Calculated properties

Crystal; Symmetry; Theory; Theoretical VBM–CBM gap [eV]
copper phosphate; R3, #146; HSE06; 3.45